Simulation summary

Formula & Space group & Case & Method & Longest distance from K to its first shell of neighbours [Å] & Mean transverse strain [%] \\
\hline
KPH & P1 & -1.5% strain applied along the [100] axis & DFT (PBEsol) & 2.697 & 0.217 \\